Computed values

Compound; Symmetry; Case; Theory; Result
Cd4ZnTe5; R3m; interstitial Te; r2SCAN+rVV10 with HSE06 band edges; "no. of unpaired e⁻ (charge +1) 1; no. of unpaired e⁻ (charge 0) 0.00"
Nb2Mg3O8; C2/m, monoclinic; -; r²SCAN; "band gap pressure coefficient -11.3 meV/GPa; theoretical derivative of the band gap with respect to ln V 1.30 eV; theoretical direct band gap deformation potential ∂E_g,dir/∂ln V 0.16 eV; bulk modulus (K) 115 GPa"
HfAg2Ba2Se5; C2/m, monoclinic; -; r2SCAN and r2SCAN+rVV10; low-frequency dielectric constant 34
C9H16B9NO; P-1; -; r2SCAN+rVV10; theoretical smallest direct gap 3.10 eV
GaRbSbH; P3m1, trigonal; -; r2SCAN+rVV10; "rms thermal displacement of H atoms parallel to c at 298 K 0.162 Å; rms vibrational amplitude of hydrogen in a direction perpendicular to c at 298 K 0.195 Å"
argutite (GeO2); -; Li_Ge, site fraction 1/8; r2SCAN+D3(BJ); energy of substitution 6.3 eV
Pd9TaZr2; P4/mmm, tetragonal; -; r²SCAN; "modulus of the Ta atomic spin moment with SO coupling 0.00 μB; total spin moment M_spin with spin–orbit coupling (SOC) 0.00 μB per formula unit"
Sn3PoSe8; R-3m, rhombohedral; -; r2SCAN+rVV10; "⟨V_Bader⟩(Sn) 16.9 Å^3; ⟨V_Bader⟩(Po) 22.6 Å^3; ⟨V_Bader⟩(Se) 32.1 Å^3"